Calculated properties

Within RPBE, B1 CdO is found to have a unit cell volume of 112.2 Å³, a number of atoms in the cell of 8 and a volume per atom of 14.03 Å³. CaY$_6$TcSi$_8$O$_{28}$ [P1] was studied in DFT (r2SCAN), where its volume of the conventional unit cell (Z = 1) equals 556.2 Å³. Ta$_2$O$_5$ [Immm] was studied in hybrid DFT (HSE06), where its unit cell volume (28 atoms) equals 558.3 Å³ and its volume per atom equals 19.94 Å³. Within HSE06+D3, Ag$_2$MgTe$_2$ [R$\bar{3}$m] is found to have a volume of the unit cell (hexagonal axes, Z = 3) of 357.6 Å³ and a volume per atom of 23.84 Å³. Within SevenNet-l3i5 (machine-learned potential), Cd3Mg2ZnTe6 [P31m] is found to have a volume of the conventional unit cell (Z = 1) of 416.4 Å³ and a volume per atom of 34.70 Å³. CrMoF7 [P21] was studied in r2SCAN+U, where its cell volume equals 494.6 Å³ and its number of formula units Z equals 4. K$_2$CdSiTe$_4$ [Fmm2] was studied in hybrid DFT (HSE06), where its cell volume (96 atoms) equals 3244 Å³ and its volume per atom equals 33.79 Å³. 4Hb-TaSe$_2$ [P6$_3$/mmc] was studied in r2SCAN+D3(BJ), where its cell volume equals 262.9 Å³ and its number of formula units Z equals 4. Within r2SCAN+rVV10, K$_2$ZnI$_4$ [P2$_1$] is found to have a cell volume V of 557.6 Å³ and a number of formula units Z of 2. Within optB88-vdW, Zr3TiS8 [Amm2] is found to have a unit cell volume of 487.7 Å³, a number of formula units Z of 2 and a volume per atom of 20.32 Å³. Within MACE-MPA-0 (machine-learned potential), Sr$_2$Pt$_2$In [C2/c] is found to have a unit cell volume of 517.2 Å³ and a number of atoms in the cell of 20. ZnGe$_2$As$_2$S$_2$ [P$\bar{3}$m1] was studied in r2SCAN+rVV10, where its unit cell volume equals 152.7 Å³ and its number of formula units Z equals 1.